First-principles data

| crystal | space group | case | theory | remark | result |
|---|---|---|---|---|---|
| Cs2KBiF6 | Fm-3m | electrons | r2SCAN+SOC | The electrons are so heavy that they may hop rather than move in bands, which the calculation assumes | Seebeck coefficient α for a doping density of 1e+18/cm³ at 900 K -784 μV K⁻¹; Seebeck coefficient α for a doping density of 1e+19/cm³ at 900 K -585 μV K⁻¹; Seebeck coefficient α for a doping density of 1e+20/cm³ at 900 K -386 μV K⁻¹; Seebeck coefficient α for a doping density of 1e+21/cm³ at 900 K -180 μV K⁻¹ |
| BaSrMgSb2 | Cmc21, No. 36 | hole carriers | HSE06+SOC | - | Seebeck coefficient α for a doping density of 1e+18/cm³ at 900 K 508 μV K⁻¹; Seebeck coefficient α for a doping density of 1e+19/cm³ at 900 K 377 μV K⁻¹; Seebeck coefficient α for a doping density of 1e+20/cm³ at 900 K 201 μV K⁻¹; Seebeck coefficient α for a doping density of 1e+21/cm³ at 900 K 67 μV K⁻¹ |
| ZnGa2TeSe3 | P1, No. 1 | negative charge carriers (e⁻) | HSE06+SOC | - | Seebeck coefficient α for a doping density of 1e+18/cm³ at 900 K -491 μV K⁻¹; Seebeck coefficient α for a doping density of 1e+19/cm³ at 900 K -302 μV K⁻¹; Seebeck coefficient α for a doping density of 1e+20/cm³ at 900 K -153 μV K⁻¹ |
| AgAuIn2O4 | P-6m2, No. 187 | hole carriers | r2SCAN+SOC | The undoped crystal's own electrons and holes change the coefficient by 10 μV/K or more up to 10²⁰ per cm³ at 300 K, up to 10²¹ at 600 K and up to 10²¹ at 900 K, and the second set's often at heavier doping and lower temperature too. Those values hang on the overlap, and on giving electrons and holes the same relaxation time. r2SCAN can close a real gap. HSE06 gives these bands a gap of 0.59 eV | Seebeck coefficient α for a doping density of 1e+18/cm³ at 900 K 24 μV K⁻¹; Seebeck coefficient α for a doping density of 1e+19/cm³ at 900 K 26 μV K⁻¹; Seebeck coefficient α for a doping density of 1e+20/cm³ at 900 K 53 μV K⁻¹; Seebeck coefficient α for a doping density of 1e+21/cm³ at 900 K 125 μV K⁻¹ |
| HfTe5 | Cmcm, No. 63 | hole carriers | r2SCAN+SOC | The undoped crystal's own electrons and holes change the coefficient by 10 μV/K or more up to 10¹⁹ per cm³ at 300 K, up to 10²⁰ at 600 K and up to 10²⁰ at 900 K, and the second set's often at heavier doping and lower temperature too. Those values, of which some even have their sign reversed, hang on the gap, and on giving electrons and holes the same relaxation time. r2SCAN can close a real gap. HSE06 gives these bands a gap of 0.06 eV | Seebeck coefficient α for a doping density of 1e+18/cm³ at 900 K -58 μV K⁻¹; Seebeck coefficient α for a doping density of 1e+19/cm³ at 900 K -48 μV K⁻¹; Seebeck coefficient α for a doping density of 1e+20/cm³ at 900 K 49 μV K⁻¹ |
| Sn2S3 | P21/m | holes | r2SCAN+SOC | The undoped crystal's own electrons and holes change the coefficient by 10 μV/K or more up to 10¹⁸ per cm³ at 600 K and up to 10¹⁹ at 900 K, and the second set's often at heavier doping and lower temperature too. Those values, of which some even have their sign reversed, hang on the gap, and on giving electrons and holes the same relaxation time. r2SCAN usually makes a gap too narrow. HSE06 gives these bands a gap of 0.95 eV | Seebeck coefficient α for a doping density of 1e+19/cm³ at 900 K 271 μV K⁻¹; Seebeck coefficient α for a doping density of 1e+20/cm³ at 900 K 242 μV K⁻¹; Seebeck coefficient α for a doping density of 1e+21/cm³ at 900 K 107 μV K⁻¹ |
| La3InO6 | Cmc21, No. 36 | hole carriers | r2SCAN+SOC | - | Seebeck coefficient α for a doping density of 1e+18/cm³ at 900 K 827 μV K⁻¹; Seebeck coefficient α for a doping density of 1e+19/cm³ at 900 K 628 μV K⁻¹; Seebeck coefficient α for a doping density of 1e+20/cm³ at 900 K 430 μV K⁻¹; Seebeck coefficient α for a doping density of 1e+21/cm³ at 900 K 234 μV K⁻¹ |
| K3Cu3P2 | R-3m, No. 166 | negative charge carriers (e⁻) | HSE06+SOC | - | Seebeck coefficient α for a doping density of 1e+18/cm³ at 900 K -664 μV K⁻¹; Seebeck coefficient α for a doping density of 1e+19/cm³ at 900 K -466 μV K⁻¹; Seebeck coefficient α for a doping density of 1e+20/cm³ at 900 K -273 μV K⁻¹; Seebeck coefficient α for a doping density of 1e+21/cm³ at 900 K -112 μV K⁻¹ |
| Zr2RuPtSb2 | I-42d, No. 122 | negative charge carriers (e⁻) | HSE06+SOC | - | Seebeck coefficient α for a doping density of 1e+18/cm³ at 900 K -717 μV K⁻¹; Seebeck coefficient α for a doping density of 1e+19/cm³ at 900 K -519 μV K⁻¹; Seebeck coefficient α for a doping density of 1e+20/cm³ at 900 K -324 μV K⁻¹; Seebeck coefficient α for a doping density of 1e+21/cm³ at 900 K -153 μV K⁻¹ |
| BiMgVO5 | P21/c, No. 14 | negative charge carriers (e⁻) | HSE06+SOC | - | Seebeck coefficient α for a doping density of 1e+18/cm³ at 900 K -792 μV K⁻¹; Seebeck coefficient α for a doping density of 1e+19/cm³ at 900 K -594 μV K⁻¹; Seebeck coefficient α for a doping density of 1e+20/cm³ at 900 K -395 μV K⁻¹; Seebeck coefficient α for a doping density of 1e+21/cm³ at 900 K -194 μV K⁻¹ |
| αII-VO(PO4) | - | hole carriers | HSE06+SOC | - | Seebeck coefficient α for a doping density of 1e+18/cm³ at 900 K 764 μV K⁻¹; Seebeck coefficient α for a doping density of 1e+19/cm³ at 900 K 565 μV K⁻¹; Seebeck coefficient α for a doping density of 1e+20/cm³ at 900 K 369 μV K⁻¹; Seebeck coefficient α for a doping density of 1e+21/cm³ at 900 K 186 μV K⁻¹ |
| SrSn3Se4 | Pm | holes | r2SCAN+SOC | The undoped crystal's own electrons and holes change the coefficient by 10 μV/K or more up to 10¹⁸ per cm³ at 900 K, and the second set's often at heavier doping and lower temperature too. Those values hang on the gap, and on giving electrons and holes the same relaxation time. r2SCAN usually makes a gap too narrow. HSE06 gives these bands a gap of 0.83 eV | Seebeck coefficient α for a doping density of 1e+18/cm³ at 900 K 253 μV K⁻¹; Seebeck coefficient α for a doping density of 1e+19/cm³ at 900 K 333 μV K⁻¹; Seebeck coefficient α for a doping density of 1e+20/cm³ at 900 K 167 μV K⁻¹; Seebeck coefficient α for a doping density of 1e+21/cm³ at 900 K 92 μV K⁻¹ |
| CaInNbO5 | C2/c, No. 15 | hole carriers | HSE06+SOC | - | Seebeck coefficient α for a doping density of 1e+18/cm³ at 900 K 802 μV K⁻¹; Seebeck coefficient α for a doping density of 1e+19/cm³ at 900 K 604 μV K⁻¹; Seebeck coefficient α for a doping density of 1e+20/cm³ at 900 K 405 μV K⁻¹; Seebeck coefficient α for a doping density of 1e+21/cm³ at 900 K 204 μV K⁻¹ |
| SrTiGeO5 | P21/c, No. 14 | negative charge carriers (e⁻) | HSE06+SOC | - | Seebeck coefficient α for a doping density of 1e+18/cm³ at 900 K -746 μV K⁻¹; Seebeck coefficient α for a doping density of 1e+19/cm³ at 900 K -548 μV K⁻¹; Seebeck coefficient α for a doping density of 1e+20/cm³ at 900 K -353 μV K⁻¹; Seebeck coefficient α for a doping density of 1e+21/cm³ at 900 K -177 μV K⁻¹ |
| Ir6Sn5B2 | P-62m, No. 189 | hole carriers | HSE06+SOC | - | Seebeck coefficient α for a doping density of 1e+18/cm³ at 900 K 6 μV K⁻¹; Seebeck coefficient α for a doping density of 1e+19/cm³ at 900 K 6 μV K⁻¹; Seebeck coefficient α for a doping density of 1e+20/cm³ at 900 K 7 μV K⁻¹; Seebeck coefficient α for a doping density of 1e+21/cm³ at 900 K 13 μV K⁻¹ |
| Ag4HfTe4 | I-42m | holes | HSE06+SOC | - | Seebeck coefficient α for a doping density of 1e+18/cm³ at 900 K 694 μV K⁻¹; Seebeck coefficient α for a doping density of 1e+19/cm³ at 900 K 496 μV K⁻¹; Seebeck coefficient α for a doping density of 1e+20/cm³ at 900 K 303 μV K⁻¹; Seebeck coefficient α for a doping density of 1e+21/cm³ at 900 K 137 μV K⁻¹ |
| BaYZn3GaO7 | P63mc, No. 186 | negative charge carriers (e⁻) | HSE06+SOC | - | Seebeck coefficient α for a doping density of 1e+18/cm³ at 900 K -500 μV K⁻¹; Seebeck coefficient α for a doping density of 1e+19/cm³ at 900 K -304 μV K⁻¹; Seebeck coefficient α for a doping density of 1e+20/cm³ at 900 K -131 μV K⁻¹ |
| Ba2ZnUO6 | Fm-3m | holes | HSE06+SOC | - | Seebeck coefficient α for a doping density of 1e+18/cm³ at 900 K 795 μV K⁻¹; Seebeck coefficient α for a doping density of 1e+19/cm³ at 900 K 597 μV K⁻¹; Seebeck coefficient α for a doping density of 1e+20/cm³ at 900 K 398 μV K⁻¹; Seebeck coefficient α for a doping density of 1e+21/cm³ at 900 K 202 μV K⁻¹ |
| Sr5As2P6 | C2/m, No. 12 | hole carriers | HSE06+SOC | - | Seebeck coefficient α for a doping density of 1e+18/cm³ at 900 K 727 μV K⁻¹; Seebeck coefficient α for a doping density of 1e+19/cm³ at 900 K 529 μV K⁻¹; Seebeck coefficient α for a doping density of 1e+20/cm³ at 900 K 334 μV K⁻¹; Seebeck coefficient α for a doping density of 1e+21/cm³ at 900 K 157 μV K⁻¹ |
| Cs2KRhF6 | Fm-3m, No. 225 | hole carriers | HSE06+SOC | The holes are so heavy that they may hop rather than move in bands, which the calculation assumes | Seebeck coefficient α for a doping density of 1e+18/cm³ at 900 K 890 μV K⁻¹; Seebeck coefficient α for a doping density of 1e+19/cm³ at 900 K 692 μV K⁻¹; Seebeck coefficient α for a doping density of 1e+20/cm³ at 900 K 494 μV K⁻¹; Seebeck coefficient α for a doping density of 1e+21/cm³ at 900 K 298 μV K⁻¹ |
| LuCuO2 | P63/mmc | electrons | HSE06+SOC | - | Seebeck coefficient α for a doping density of 1e+18/cm³ at 900 K -698 μV K⁻¹; Seebeck coefficient α for a doping density of 1e+19/cm³ at 900 K -501 μV K⁻¹; Seebeck coefficient α for a doping density of 1e+20/cm³ at 900 K -311 μV K⁻¹; Seebeck coefficient α for a doping density of 1e+21/cm³ at 900 K -150 μV K⁻¹ |
| BaLaCuTe2Se | Cmcm, No. 63 | hole carriers | r2SCAN+SOC | The undoped crystal's own electrons and holes change the coefficient by 10 μV/K or more up to 10¹⁸ per cm³ at 900 K, and the second set's often at heavier doping and lower temperature too. Those values hang on the gap, and on giving electrons and holes the same relaxation time. r2SCAN usually makes a gap too narrow. HSE06 gives these bands a gap of 1.22 eV | Seebeck coefficient α for a doping density of 1e+18/cm³ at 900 K 508 μV K⁻¹; Seebeck coefficient α for a doping density of 1e+19/cm³ at 900 K 458 μV K⁻¹; Seebeck coefficient α for a doping density of 1e+20/cm³ at 900 K 269 μV K⁻¹; Seebeck coefficient α for a doping density of 1e+21/cm³ at 900 K 113 μV K⁻¹ |
| LiScP2O7 | P21, No. 4 | negative charge carriers (e⁻) | HSE06+SOC | - | Seebeck coefficient α for a doping density of 1e+18/cm³ at 900 K -795 μV K⁻¹; Seebeck coefficient α for a doping density of 1e+19/cm³ at 900 K -597 μV K⁻¹; Seebeck coefficient α for a doping density of 1e+20/cm³ at 900 K -399 μV K⁻¹; Seebeck coefficient α for a doping density of 1e+21/cm³ at 900 K -202 μV K⁻¹ |
| Ruddlesden-Popper Ba2ZrO4 | - | negative charge carriers (e⁻) | HSE06+SOC | - | Seebeck coefficient α for a doping density of 1e+18/cm³ at 900 K -620 μV K⁻¹; Seebeck coefficient α for a doping density of 1e+19/cm³ at 900 K -421 μV K⁻¹; Seebeck coefficient α for a doping density of 1e+20/cm³ at 900 K -225 μV K⁻¹; Seebeck coefficient α for a doping density of 1e+21/cm³ at 900 K -78 μV K⁻¹ |